Simulation summary

SevenNet-l3i5 (machine-learned potential) predicts that a free-standing 2D crystal of HfZrS6 has a maximum phonon frequency at Γ (simulation cell) of 492.3 1/cm and a mixing energy relative to isostructural ZrS3 and HfS3 sheets of 1.142 meV/atom.
PET-MAD-S 1.6 (machine-learned potential) predicts that θ-tantalum nitride has a maximum phonon frequency at Γ (simulation cell) of 576.3 1/cm.